Computed values

CaMg2In2N4 (P-3m1) / r2SCAN / total magnetic moment per atom 0.00 μB per atom